With r2SCAN, we obtain for L10 PdAg [P4/mmm] (along: 0 0 1) an ideal tensile strength along the c axis of 20.47 GPa and a strain at ultimate tensile strength (UTS) of 36 %.